{"compound": "LiBi3O4At2", "space_group": "Amm2", "method": "r²SCAN", "average Bader volume of Li [Å³]": 3.9, "average Bader volume of Bi [Å³]": 20.6, "average Bader volume of O [Å³]": 15.1, "average Bader volume of At [Å³]": 46.1}
{"compound": "SrIn2Si2O8", "space_group": "P2_1/c, No. 14", "method": "r²SCAN", "average Bader volume of Sr [Å³]": 17.8, "average Bader volume of In [Å³]": 13.9, "average Bader volume of Si [Å³]": 2.8, "average Bader volume of O [Å³]": 17.6}